## Li2CO3 in P63/mcm
DFT-r2SCAN results
total spin moment per formula unit: 0.00 μB

## Cs3ZnF5 in P-43m, no. 215
DFT-r2SCAN results
total spin moment per formula unit: 0.00 μB

## Na2ZnO2 in P21/c, no. 14
DFT-r2SCAN results
total spin moment per formula unit: 0.00 μB

## GdMoN3 in Cmcm
mBEEF results
remark: another spin order may be lower
total spin moment per formula unit: 7.0 μB

## HfWSi in P-62m, no. 189
DFT-r2SCAN results
total spin moment per formula unit: 0.00 μB

## Hf5Cr in P4/mmm, no. 123
AM05 results
remark: another spin order may be lower
total spin moment per formula unit: 2.21 μB

## PtReN2 in P63/mmc, no. 194
DFT-PBEsol results
total spin moment per formula unit: 0.00 μB

## Cu2NiO3 in Pmmn, no. 59
DFT (LDA) results
remark: not the ground state
total spin moment per formula unit: 1.65 μB